{"compound": "ScZrTe3", "space_group": "C2/m, monoclinic", "method": "r2SCAN+rVV10", "interband ε2 (0.5 eV)": 12, "interband ε2 (0.75 eV)": 6.2, "interband ε2 (1 eV)": 6.4, "interband ε2 (1.25 eV)": 5.6, "interband ε2 (1.5 eV)": 7.1, "interband ε2 (2 eV)": 12}
{"compound": "PtCuGa", "space_group": "P3m1, trigonal", "method": "DFT (r2SCAN)", "interband ε2 (3 eV)": 9.0, "interband ε2 (5 eV)": 8.4}
{"compound": "Ca4PtBi", "space_group": "C2/c, monoclinic", "method": "DFT (r2SCAN)", "interband ε2 (0.5 eV)": 47, "interband ε2 (0.75 eV)": 29, "interband ε2 (1 eV)": 19, "interband ε2 (1.25 eV)": 14, "interband ε2 (1.5 eV)": 9.6, "interband ε2 (2 eV)": 7.2}
{"compound": "La8O5N3", "space_group": "R-3m, rhombohedral", "method": "DFT (r2SCAN)", "interband ε2 (0.5 eV)": 9.6, "interband ε2 (0.75 eV)": 2.7, "interband ε2 (1 eV)": 1.0, "interband ε2 (1.25 eV)": 0.43, "interband ε2 (1.5 eV)": 0.22, "interband ε2 (2 eV)": 0.27}
{"compound": "SrPdP", "space_group": "P-6m2, hexagonal", "method": "DFT (r2SCAN)", "interband ε2 (0.5 eV)": 0.03, "interband ε2 (0.75 eV)": 2.0, "interband ε2 (1 eV)": 25, "interband ε2 (1.25 eV)": 6.0, "interband ε2 (1.5 eV)": 1.8, "interband ε2 (2 eV)": 7.5}
{"compound": "Fe4Co", "space_group": "R-3m, rhombohedral", "method": "DFT (r2SCAN)", "interband ε2 (0.5 eV)": 34, "interband ε2 (0.75 eV)": 28, "interband ε2 (1 eV)": 28, "interband ε2 (1.25 eV)": 25, "interband ε2 (1.5 eV)": 23, "interband ε2 (2 eV)": 19}
{"compound": "Zr2TaIr3", "space_group": "Immm, orthorhombic", "method": "DFT (r2SCAN)", "interband ε2 (3 eV)": 22, "interband ε2 (5 eV)": 15}
{"compound": "SrHfCu4Al2", "space_group": "P-6m2", "method": "DFT (r2SCAN)", "interband ε2 (3 eV)": 8.8, "interband ε2 (5 eV)": 8.0}